Computed values

r2SCAN shifted to the HSE06 gap run on NdZnSbO [P4/nmm] (remark: 4f levels left out) finished: calculated onset above band gap = 1.79 eV, onset of direct absorption at 10 per μm = 2.74 eV, direct absorption at 589 nm = 0.21 per μm, efficiency of an ideal solar cell 0.5 μm thick by direct absorption = 3.9 %